Calculated properties

sodium lithium chloride (NaLi3Cl4) (Imm2) | HSE06 | hole effective mass m_h* harmonically averaged over directions: 1.190 m0 | highest Gamma-point phonon wavenumber of the calculated cell: 387.2 1/cm
Cd3Zn2STe4 (Cm), at 2 GPa | r2SCAN | hole effective mass m_h* harmonically averaged over directions: 0.251 m0
aluminum selenide (Al2Se5) (C2/m) | optB88-vdW | hole effective mass m_h* harmonically averaged over directions: 0.828 m0